DFT results

According to DFT-LDA, Pt2Pd2SiGe3 (#6) has a conventional cell volume of 124.3 Å³ and a number of formula units Z of 1.

At the MS-PBEl level, YPt3P (P4mm) shows a conventional cell volume (5 atoms) of 85.58 Å³.

According to DFT (PBEsol), Sc3Ru2Ni (#65) has a unit cell volume of 187.7 Å³, a number of formula units Z of 2 and a volume per atom of 15.64 Å³.

According to SevenNet-l3i5 (machine-learned potential), Lu2O3 (P-4m2) has a unit cell volume of 73.60 Å³, a number of formula units Z of 1 and a volume per atom of 14.72 Å³.

According to DFT (PBE), VMoAs2 (#156) has a unit-cell volume (Z = 2) of 126.4 Å³.

At the DFT (PBEsol) level, K2AcBiS4 (#10) shows a volume of the unit cell (Z = 1) of 227.3 Å³ and a volume per atom of 28.41 Å³.

According to DFT (PBEsol), RbLiZnO2 (#156) has a unit cell volume (5 atoms) of 66.78 Å³ and a volume per atom of 13.36 Å³.

According to r²SCAN+U, Fe3MoO6 (#206) has a cell volume of 871.2 Å³ and a number of atoms in the cell of 80.

At the revTPSS level, B20 PdGa shows a unit cell volume (Z = 4) of 116.0 Å³.

At the DFT (PBE) level, TiTaAl4 (#38) shows a unit cell volume of 192.6 Å³ and a number of atoms in the cell of 12.

According to r²SCAN+D4, Y3BiSe6 (#11) has a unit cell volume (20 atoms) of 505.6 Å³.

At the r²SCAN+rVV10 level, LiGeBr3 (P63) shows a cell volume V of 269.0 Å³ and a number of formula units Z of 2.